DFT results

compound	space group	system	method	remark	result
Cu4(PO4)3	P-1, triclinic	-	r2SCAN	-	me* at 15° from [1−10] 13 m₀; me* at 5° from [11−1] 23 m₀
Hg2ZnS3	Cmc21, orthorhombic	Ni(Zn)	r2SCAN with HSE06 band edges	further charges may be stable	transition level ε(0/1+) measured from the VBM 0.39 eV; donor ionization energy (0/1+) 0.87 eV